Computed values

r2SCAN run on orthorhombic ordered Rb₀.₂₅K₀.₅Li₀.₂₅Ge₀.₇₅Si₀.₂₅ in P2₁2₁2₁ finished: volume of the unit cell (32 atoms) = 961.6 Å³, volume per atom = 30.05 Å³
r2SCAN run on monoclinic CoSnGe in P2₁ finished: volume of the unit cell = 1605 Å³, number of formula units Z = 26, volume per atom = 20.58 Å³
LDA run on hexagonal zirconium mononitride (ZrN) in P6₃/mmc finished: volume of the unit cell = 46.45 Å³, number of atoms in the cell = 4
MACE-MPA-0 (machine-learned potential) run on monoclinic Cd₄SnGeO₈ in C2/m finished: volume of the unit cell = 389.2 Å³, number of formula units Z = 2, volume per atom = 13.90 Å³
r2SCAN run on tetragonal Mg₂Ru₃Al₂ in I4/mmm finished: volume of the unit cell (14 atoms) = 209.6 Å³
MACE-MPA-0 (machine-learned potential) run on trigonal Hf₂NbO₆ in P3̄m1 finished: volume of the unit cell (9 atoms) = 97.19 Å³, volume per atom = 10.80 Å³
PBEsol run on monoclinic Ge₂Si₃C₃ in Pm finished: volume of the unit cell = 103.7 Å³, number of atoms in the cell = 8
PBE run on trigonal palladium ditelluride (PdTe₂) in P3̄m1 finished: volume of the unit cell (3 atoms) = 78.44 Å³
r2SCAN run on hexagonal Ti₄GeN₂S in P6̄m2 finished: volume of the unit cell (8 atoms) = 99.92 Å³
MACE-MPA-0 (machine-learned potential) run on tetragonal AgCu₄ in P4/mmm finished: volume of the unit cell = 132.8 Å³, number of atoms in the cell = 10
r2SCAN run on antifluorite diberyllium boride in Fm3̄m finished: volume of the unit cell = 95.52 Å³, number of atoms in the cell = 12
PBEsol run on rhombohedral Ru₄GeSi₃ in R3 finished: volume of the unit cell (hexagonal axes) = 316.7 Å³, number of formula units Z = 3
r2SCAN run on orthorhombic Zr₁₅WN₁₆ in Cmmm finished: volume of the unit cell = 1526 Å³, number of formula units Z = 4
r2SCAN run on Co2B in I4/mcm finished: volume of the unit cell (12 atoms) = 103.1 Å³
r2SCAN+rVV10 run on trigonal PbBi₄Te₇ in P3̄m1 finished: volume of the unit cell (12 atoms) = 418.1 Å³, volume per atom = 34.84 Å³
PBEsol run on NaCl-type tin(II) selenide finished: volume of the unit cell = 210.2 Å³, number of atoms in the cell = 8